Calculated properties

- ZnMoO4 (space group I4_1/a): r2SCAN cell volume V 268.8 Å³, number of formula units Z 4
- Y2RhIr (space group Fm-3m): r2SCAN unit-cell volume (Z = 4) 318.6 Å³
- HfVAl2N2 (space group Amm2): PBEsol conventional cell volume (12 atoms) 146.6 Å³, volume per atom 12.22 Å³
- InGa5As6 (space group P31m): PBEsol cell volume V (Z = 1) 282.2 Å³, volume per atom 23.52 Å³
- Ga2AlBN2P2 (space group Pm): PET-OMat-S (machine-learned potential) volume of the unit cell (8 atoms) 110.5 Å³, volume per atom 13.81 Å³
- α-BiB3O6 (space group C2): r2SCAN+D3 unit cell volume (Z = 2) 219.6 Å³, volume per atom 10.98 Å³
- Cs2MnF5 (space group P4/mmm): r2SCAN cell volume V (8 atoms) 173.3 Å³
- Zn3Hg3S4Te2 (space group P3m1): MACE-MPA-0 (machine-learned potential) unit cell volume (Z = 1) 318.3 Å³